{"compound": "Sr2Ag3ZnGa4", "space_group": "P-4m2", "method": "r²SCAN", "electron occupation of the 4p subshell per gallium atom": 2.7, "DOS-weighted average of E − EF over occupied Ga 4p states [eV]": -2.34}